Computed values

formula  symmetry  method  remark  total spin moment [μB/formula unit]
intermetallic Sc3HfCo8  R3m  r2SCAN meta-GGA  -  8.21
intermetallic FePtNi2  Pmmm  WC  another spin order may be lower  4.31
Ba3LaY2Cu6O14  Fmm2  r2SCAN meta-GGA  -  0.00
Li2WO4-IV  C2/c  r2SCAN+rVV10  -  0.00
Rb4IrO4  C2/m  SCAN+rVV10  other calculations of this phase find no net moment  3.00
YHfOF5  Pmc21  r2SCAN meta-GGA  -  0.00
LiGeS2  P-1  r2SCAN meta-GGA  -  0.00
K2LiInF6  P-3m1  PBE0  -  0.00
K2MnCl5Br  I4mm  SCAN+rVV10  another spin order may be lower  3.00
Ba2AlTaO6 (barium aluminum tantalate)  Fm-3m  r2SCAN+rVV10  -  0.00
V36Rh17SiC18  P-6m2  r2SCAN meta-GGA  -  0.00
cubic Laves phase Au2Bi  -  r2SCAN+rVV10  -  0.00